DFT results

KAgNpBr6 (P-31c) by r2SCAN+rVV10 => E$_{form}$ -1.4 eV/atom
Hf2TiRh3 (P4/mmm) by HSE06 (remark: doubtful: it includes the strain energy of another functional's geometry) => E$_{form}$ -1.0 eV/atom
ZnHgGeS$_4$ (#82) by r²SCAN => E$_{form}$ -0.5 eV/atom
PbK$_2$Br$_6$ (#87) by LAK => E$_{form}$ -1.4 eV/atom